Task: estimate the DFT-r2SCAN result for GaYBa (P4/nmm).
Answer: solar energy absorption of an opaque layer 52 %, visible transmittance T_vis at a film thickness of 10 nm 24 %, width of the hyperbolic region 0.00 eV and average interband contribution to Im(ε) in the 800–2500 nm range 18

Task: estimate the r2SCAN+rVV10 result for CuPt-ordered InSb0.5As0.5 (R3m).
Answer: solar energy absorption of an opaque layer 62 %, visible transmittance T_vis at a film thickness of 10 nm 35 %, width of the hyperbolic region 0.00 eV and average interband contribution to Im(ε) in the 800–2500 nm range 2.8

Task: estimate the r2SCAN+rVV10 result for KVS3 (P21/m).
Answer: solar energy absorption of an opaque layer 71 %, visible transmittance T_vis at a film thickness of 10 nm 48 %, width of the hyperbolic region 0.00 eV and average interband contribution to Im(ε) in the 800–2500 nm range 5.1

Q: What does r2SCAN+rVV10 give for Sr2CaAl2Sb4 (C2/m)?
A: The solar energy absorption of an opaque layer is 62 %, the visible transmittance T_vis at a film thickness of 10 nm is 36 %, the width of the hyperbolic region is 0.00 eV and the average interband contribution to Im(ε) in the 800–2500 nm range is 2.3.

Q: What does DFT-r2SCAN give for MoSi2 (Pnma)?
A: The solar energy absorption of an opaque layer is 57 %, the visible transmittance T_vis at a film thickness of 10 nm is 28 %, the width of the hyperbolic region is 0.00 eV and the average interband contribution to Im(ε) in the 800–2500 nm range is 5.8.

Q: What does r2SCAN+rVV10 give for CdCu2GeTe2Se2 (Fmm2)?
A: The solar energy absorption of an opaque layer is 67 %, the visible transmittance T_vis at a film thickness of 10 nm is 57 %, the width of the hyperbolic region is 0.00 eV and the average interband contribution to Im(ε) in the 800–2500 nm range is 5.7.

Q: What does r2SCAN+rVV10 give for GaAgSe2 (Pmn21)?
A: The solar energy absorption of an opaque layer is 72 %, the visible transmittance T_vis at a film thickness of 10 nm is 53 %, the width of the hyperbolic region is 0.00 eV and the average interband contribution to Im(ε) in the 800–2500 nm range is 2.4.